We ran HSE06+SOC on hole carriers in Ca2TiO4 (space group Pnma, #62) and found that its Seebeck coefficient at 900 K (doping 1e+18 per cm³) is 796 μV/K, its Seebeck coefficient at 900 K (doping 1e+19 per cm³) is 598 μV/K, its Seebeck coefficient at 900 K (doping 1e+20 per cm³) is 399 μV/K and its Seebeck coefficient at 900 K (doping 1e+21 per cm³) is 205 μV/K.
We ran r2SCAN meta-GGA on LaYNi2Au (space group Amm2, #38) (1/1 superlattice) and found that its density of states within about 0.4 eV of the Fermi level is 0.722 states/eV per atom.
We ran r2SCAN+rVV10 on RbGeH (space group P21/m, #11) and found that its energy above hull is 4 meV/atom, its cohesive energy is 2.64 eV/atom and its density is 3.58 g/cm³.
When holes in Li2ZnSn (space group Fm-3m) is calculated with HSE06+SOC, the highest power factor over relaxation time (300 K) is 0.25 ×10¹⁰ W/(m K² s), the highest power factor over relaxation time (600 K) is 1.1 ×10¹⁰ W/(m K² s) and the highest power factor over relaxation time (900 K) is 2.4 ×10¹⁰ W/(m K² s).
When CuMgInTe3 (space group Cm, #8) is calculated with derived from AMSET without the carriers' screening of phonons (r2SCAN's bands fitted to HSE06's, with spin-orbit coupling), and from the phonons' Boltzmann equation (r2SCAN), the peak figure of merit with holes at 600 K for the lattice scaled from 300 K is 0.284.
When YCrTiO5 (space group Pbam, #55) is calculated with r2SCAN+U, the nearest neighbours (Ti–O) is 1.77 Å, the nearest neighbours (Cr–O) is 1.95 Å and the nearest neighbours (Y–O) is 2.31 Å.
When CrPd3Cu (space group C2/c, #15) is calculated with r2SCAN meta-GGA, the resistivity times mean free path along worst axis is 21.8 ×10⁻¹⁶ Ω m².
When Re (0001) [P63/mmc] on top of Ho2O2Se (0001) [P-3m1] is calculated with r2SCAN+rVV10, the shortest distance across is 2.23 Å and the interface dipole is 1.50 eV.
We ran r2SCAN meta-GGA on Cu4ZrS4 (space group I-42m) and found that its highest polar longitudinal frequency is 437 cm-1.
We ran r2SCAN meta-GGA on RhPt2Zn3 (space group P4/mmm, #123) (remark: metallic, and in good metals electrons carry most of the heat) and found that its electronic thermal conductivity by Wiedemann Franz at 300 K is 160 W/(m K), its bulk over shear modulus is 4.06, its longitudinal sound speed is 4.37 km/s, its transverse sound speed is 1.88 km/s, its mean sound speed is 2.13 km/s, its Debye temperature is 264 K and its minimum lattice thermal conductivity is 0.79 W/(m K).
We ran r2SCAN with HSE06 band edges on interstitial H in ZnAu2F8 (space group P21/c) and found that its transition level above valence band (+1/0) is 2.04 eV, its transition level below conduction band (+1/0) is 1.87 eV, its transition level above valence band (0/-1) is 3.67 eV and its transition level below conduction band (0/-1) is 0.25 eV.
When La3BeSb5 (space group P63/mcm) (no spin) is calculated with r2SCAN+rVV10, the density is 7.00 g/cm³, the cohesive energy is 4.21 eV/atom and the states at Fermi level is 0.57 per eV per atom.